Formula & Space group & Theory & Shifted BPE referenced to the bottom of the conduction band [eV] \\
\hline
Sr$_{5}$Ga$_{6}$O$_{14}$ & P2$_{1}$/c & derived from HSE06 and from an estimate of the branch point (r2SCAN) & -1.313 \\